Simulation summary

Within BEEF-vdW, on RPBE's structures, the (111) surface of MnFeGa2 (space group P4/mmm) is found to have an adsorption energy ΔE_O calculated with the BEEF-vdW functional of -0.27 eV, an adsorption energy ΔE_N calculated with the BEEF-vdW functional of 0.23 eV and a nitrogen adsorption energy minus oxygen adsorption energy with the BEEF-vdW functional of 0.49 eV.